With r2SCAN, we obtain for Sr2ZrPbO6 in P21/c a cell volume of 286.4 Å³ and a number of atoms in the cell of 20. Calculations on TmB₂C in No. 166 with r2SCAN yield a cell volume (hexagonal axes, 36 atoms) of 391.0 Å³. With r2SCAN, we obtain for ThMnNi₄ in No. 216 a cell volume of 342.0 Å³ and a number of formula units Z of 4. Calculations on K₄OBrI in No. 107 with HSE06 yield a cell volume of 474.2 Å³ and a number of atoms in the cell of 14. Calculations on Cs2KNiF5 in P4/mbm with PBE+U yield a cell volume of 410.8 Å³ and a number of formula units Z of 2. With r2SCAN, we obtain for RbAgTe in No. 194 a cell volume of 207.2 Å³ and a number of atoms in the cell of 6. Calculations on YFe₃ in No. 166 with r2SCAN yield a cell volume (hexagonal axes, 36 atoms) of 566.7 Å³. With r2SCAN, we obtain for Cu₃Zn₃In in No. 11 a cell volume of 996.8 Å³ and a number of atoms in the cell of 70. With r2SCAN, we obtain for Ni₂Ga₃ in No. 164 a cell volume (5 atoms) of 67.95 Å³ and a volume per atom of 13.59 Å³. With r2SCAN+rVV10, we obtain for Sr₂ZnO₂Cl₂ in No. 12 a cell volume of 280.8 Å³ and a number of atoms in the cell of 14. With r2SCAN, we obtain for Ba₃Ni₂Sn₇ in No. 65 a cell volume of 662.2 Å³ and a number of formula units Z of 2. Calculations on Ba2MgS2Br2 in I4/mmm with PET-OMat-S+D3(BJ) (machine-learned potential) yield a cell volume (Z = 2) of 404.1 Å³.